With r²SCAN + SOC, we obtain for Sr<sub>2</sub>ZnAsN (P2<sub>1</sub>/m) (remark: The undoped crystal's own electrons and holes change the coefficient by 10 μV/K or more up to 10¹⁸ per cm³ at 900 K, and the second set's often at heavier doping and lower temperature too. Those values hang on the gap, and on giving electrons and holes the same relaxation time. r2SCAN usually makes a gap too narrow) an intrinsic conductivity per unit relaxation time (σ/τ) along the best-conducting principal axis at T = 600 K of 0.00072 ×10¹⁸ per Ω m s, an intrinsic conductivity per unit relaxation time (σ/τ) along the best-conducting principal axis at T = 900 K of 0.043 ×10¹⁸ per Ω m s, an undoped electrical conductivity normalised by relaxation time τ (second principal axis, 600 K) of 0.00014 ×10¹⁸ per Ω m s, an undoped electrical conductivity normalised by relaxation time τ (second principal axis, 900 K) of 0.0081 ×10¹⁸ per Ω m s, an undoped electrical conductivity over relaxation time along the third principal axis at 600 K of 8.1e-05 ×10¹⁸ per Ω m s and an undoped electrical conductivity over relaxation time along the third principal axis at 900 K of 0.0043 ×10¹⁸ per Ω m s.
Calculations on Y<sub>2</sub>CuAuGe<sub>2</sub> (P3m1) with r²SCAN yield a n(Ge 4s) per atom summed over filled states of 1.4, a barycentre of the filled part of the Ge 4s band referenced to the Fermi energy of -9.41 eV, a n(Ge 4p) per atom summed over filled states of 3.3 and a barycentre of the filled part of the Ge 4p band referenced to the Fermi energy of -3.23 eV.
With r²SCAN + SOC, we obtain for electrons in SrSnTe2 (P4/mmm) (remark: The undoped crystal's own electrons and holes change the coefficient by 10 μV/K or more up to 10¹⁸ per cm³ at 600 K and up to 10¹⁹ at 900 K, and the second set's often at heavier doping and lower temperature too. Those values hang on the gap, and on giving electrons and holes the same relaxation time. r2SCAN usually makes a gap too narrow. HSE06 gives these bands a gap of 0.50 eV) a peak τ-scaled power factor σS²/τ at 300 K under the constraint abs(S) ≥ 100 μV K⁻¹ of 3.4 ×10¹⁰ W/(m K² s) and a peak τ-scaled power factor σS²/τ at 600 K under the constraint abs(S) ≥ 100 μV K⁻¹ of 73 ×10¹⁰ W/(m K² s).
With HSE06, we obtain for PbAlO(AsO<sub>4</sub>) (C2/c) a calculated band gap of 4.55 eV.